First-principles data

Formula; Space group; Functional; Magnetic moment at the cerium sites with the 4f moments of terbium omitted [Bohr magnetons]
K3CeTb2S6 (potassium cerium terbium sulfide); C2/m, no. 12; r2SCAN+rVV10; 0.99